Calculated properties

When the Mo₃Te₄(01-12)/Ag₃PSe₄(110) interface is calculated with r²SCAN+rVV10 (remark: this method failed a lab check: work of separation), the work of separation per unit area is 0.51 J/m2. When orthorhombic In2 Np1 O8 Sc1 (Cmmm, orthorhombic) is calculated with DFT-r2SCAN, the heat of formation is -2.51 eV/atom. When the PdSi(111)/BAsO₄(100) interface is calculated with r²SCAN+rVV10, the shortest nearest-neighbour distance across the interface is 1.60 Å and the interface dipole barrier is -0.91 eV. We ran DFT-r2SCAN on orthorhombic Au3 La3 Y2 (Immm, orthorhombic) and found that its interband part of Im ε(ω) at a photon energy of 0.5 eV is 67, its interband part of Im ε(ω) at a photon energy of 0.75 eV is 48, its interband part of Im ε(ω) at a photon energy of 1 eV is 37, its interband part of Im ε(ω) at a photon energy of 1.25 eV is 26, its interband part of Im ε(ω) at a photon energy of 1.5 eV is 20 and its interband part of Im ε(ω) at a photon energy of 2 eV is 17.